Within r2SCAN+D3(BJ)-ATM, Mg2Zr3O8 (C2/m) (remark: doubtful) is found to have an electron effective mass of 1.33 m₀.
Within DFT (r2SCAN), MgRhSn2 (Cmcm) is found to have a stiffness matrix element C11 of 122 GPa, a stiffness matrix element C12 of 72.6 GPa, a stiffness matrix element C13 of 76.1 GPa, a stiffness matrix element C22 of 160 GPa, a stiffness matrix element C23 of 60.3 GPa and a stiffness matrix element C33 of 151 GPa.
Within DFT (r2SCAN), Y2AlSn2 (Immm) is found to have a stiffness matrix element C44 of 25.7 GPa, a stiffness matrix element C55 of 52.2 GPa and a stiffness matrix element C66 of 40.5 GPa.
C16H4Cl4P4 (P-1) was studied in r2SCAN+D3(BJ), where its directionally averaged hole effective mass (harmonic mean) equals 2.078 m₀.
Within DFT (r2SCAN), IrRh2HfB (P4/mmm, no. 123) is found to have a L* (CIELAB colour) of 71, an a* (CIELAB colour) of 3, a color parameter b* of -11 and a CIELAB chroma of 11.
PdCu2F8 (P21/c, no. 14) was studied in hybrid DFT (HSE06), where its calculated band gap equals 2.83 eV.
Within r2SCAN+rVV10, FrK2Sb (Fm-3m) is found to have an energy offset between the first and second valence bands of 0.00 eV.
GaZn2CaSi (I-4m2, no. 119) was studied in DFT (r2SCAN), where its DOS(EF) equals 0.21 per eV per atom.
The point defect V_Co× in full-Heusler AlMnCo2 (Co-rich limit) was studied in DFT (r2SCAN), where its energy of formation equals 1.73 eV.
Within DFT (r2SCAN), Sc3ZnAl3Ge2 (P-62m) is found to have a stiffness matrix element C11 of 172 GPa, a stiffness matrix element C12 of 63.3 GPa, a stiffness matrix element C13 of 56.3 GPa, a stiffness matrix element C33 of 172 GPa and a stiffness matrix element C44 of 71.3 GPa.
Within DFT (r2SCAN), AgAu5Sn6 (C2/m) is found to have an E_f of -0.03 eV/atom.
Within DFT (r2SCAN), a neutral Pd vacancy in Sr2PdO3 (Immm) (Pd-rich) is found to have an unrelaxed formation energy E_f of 3.15 eV.
Within r2SCAN+rVV10, Y2Te2Se (Ibam, no. 72) is found to have a mean energy of the filled selenium 4p states measured from the valence band edge of -3.02 eV.
TaTe2 (Fmm2, no. 42) was studied in rVV10, where its average DOS within approximately ±0.2 eV of the Fermi level equals 0.938 states/eV per atom and its mean magnitude of the group velocity on the Fermi surface equals 2.585 10⁵ m/s.
Within DFT (r2SCAN), the Mo6SbS8(11-20) surface (R-3, no. 148) (half a layer of S termination above half a layer of S and Mo) is found to have an outward relaxation of surface S atoms relative to the slab center of 0.05 Å.
Nb6Ta5Hf (Immm, no. 71) was studied in DFT (r2SCAN), where its bulk modulus equals 176 GPa.